First-principles data

CaSb4Te7 in P-3m1 | r2SCAN+rVV10 | band center ε_5p − E_VBM of occupied Te states: -2.70 eV
cubic TaCoRuGa in F4̄3m | DFT (r2SCAN) | mean atomic volume: 13.9 Å3/atom
orthorhombic SrAu₂PdGe in Imm2 | r2SCAN+SOC | mean atomic volume: 20.9 Å3/atom
Ca6Bi2AsP in P21/c, As vacancy | DD-RSH-CAM | (+3/+2) defect level above the top of the valence band: 0.06 eV | (+3/+2) defect level below the bottom of the conduction band: 1.42 eV | (+2/+1) defect level above the top of the valence band: 0.70 eV | (+2/+1) defect level below the bottom of the conduction band: 0.79 eV | (+1/0) defect level above the top of the valence band: 1.49 eV | (+1/0) defect level below the bottom of the conduction band: 0.00 eV
hexagonal SrZnOTe in P6₃mc | DFT (r2SCAN) | energy separation ΔE to the next valence band: 0.00 eV
tetragonal Fe₃B in I4̄ | DFT (r2SCAN) | mean Bader charge on iron atoms: 0.28 e | mean Bader charge on boron atoms: -0.84 e
trigonal Y₂PoS₂ in P3̄m1 | r2SCAN+rVV10 | hull distance: 15 meV atom⁻¹ | cohesive energy per atom: 5.51 eV atom⁻¹ | ρ_calc: 5.53 g cm⁻³ | formation energy E_f calculated with spin–orbit coupling (SOC): -2.011 eV atom⁻¹
Al3AsSb2 in I-4m2 | DFT (PBEsol) | lowest Γ-point phonon frequency excluding acoustic modes (imaginary reported as negative): 59.62 cm^-1
trigonal SrCa₂F₆ in P3̄1m | r2SCAN+D3(BJ) | mean atomic volume: 16.6 Å3/atom
CdS₁₋ₓSeₓ (x = 0.0625)/MgSe heterojunction grown on InP(110) | HSE06+SOC | conduction band lineup (second layer measured from the first layer): 1.207 eV | valence band lineup (first layer measured from the second layer): 0.299 eV | computed band gap Eg of the first layer: 2.028 eV | computed band gap Eg of the second layer: 3.533 eV
monoclinic RbCuF₄ in P2₁/c | DFT (r2SCAN) | DOS effective mass md* of the conduction band: 7.1 m_0 | conduction band effective density of states Nc at 300 K: 4.7e+20 cm⁻³ | energy difference between the first and second conduction bands: 0.00 eV | effective mass of a hole (m*h): 3.6 m_0 | hole DOS mass mdh: 7.2 m_0 | VB effective density of states at 300 K: 4.8e+20 cm⁻³
monoclinic IrSbP in P2₁/c, calculated at 600 K | DFT (r2SCAN) | size of cubic forces relative to harmonic forces in per cent for classical thermal motion: 17 | four-phonon scattering as a percentage of all scattering of heat-carrying phonons: 5 | 100 × κC/(κP + κC): 1
triclinic CuV₂O₆(101) in P1̄ | r2SCAN+U | surface ionisation energy: 7.78 eV
tetragonal K₂YbMgBi₂ in P4̄m2 | r2SCAN+rVV10 | mean phonon frequency: 98 cm^-1 | Debye temperature from the first moment of the phonon density of states: 189 K | maximum phonon gap width Δω_max: 33 cm^-1 | energy of zero-point lattice vibrations: 18.3 meV atom⁻¹ | isochoric specific heat capacity (298 K): 0.211 J g⁻¹ K⁻¹
triclinic GaB₄As₃PSb in P1, (100)-plane biaxial strain: -1% | hybrid DFT (HSE06) | computed VBM–CBM gap: 1.49 eV
rhombohedral K₃Ce₃ThSe₈ in R3̄m | r2SCAN+rVV10 | abs(CQ) for Th: 909 MHz | highest Th NQR frequency: 273 MHz
monoclinic Ca₂Mg₂PuN₄ in C2/m | DFT (r2SCAN) | Vzz at the Ca nucleus: 5.36 ×10²¹ V/m² | quadrupole asymmetry parameter for calcium: 0.15 | abs(CQ) for Ca: 5.29 MHz | highest Ca NQR frequency: 1.13 MHz | Vzz at the Mg nucleus: -2.23 ×10²¹ V/m² | quadrupole asymmetry parameter for magnesium: 0.50
cubic BeZn₃Se₄ in P4̄3m, antimony atom occupying a selenium lattice site (Sb(Se)), substituted fraction x = 1/16 | hybrid DFT (HSE06) | computed widest band gap in the vicinity of the Fermi level: 2.273 eV | computed electronic gap between occupied and empty levels: 0.000 eV
rhombohedral MnNi₄Ga₃(0001) in R3̄m, Ga termination above Ni | DFT (r2SCAN) | workfunction: 4.43 eV
triclinic C₁₈H₂₆N₂O₁₄S₂ in P1̄ | r2SCAN+rVV10 | computed min. direct gap: 3.36 eV
CaMn2HfO6 in R3 | hybrid DFT (HSE06) | max abs(m) in Mn atomic spheres: 4.09 μ_B
triclinic As₂Te₃O₁₁ in P1̄ | hybrid DFT (HSE06) | computed VBM–CBM gap: 4.65 eV
orthorhombic CaInSb in Cmcm | r2SCAN+rVV10 | ρ × λ (worst axis): 470 ×10⁻¹⁶ Ω m²
monoclinic Y₅ZrIn₆ in C2/m | DFT (r2SCAN) | Y-4d N(EF) per eV per Y atom: 0.69 | Zr-4d N(EF) per eV per Zr atom: 0.85 | In-5s N(EF) per eV per In atom: 0.036 | In-5p N(EF) per eV per In atom: 0.23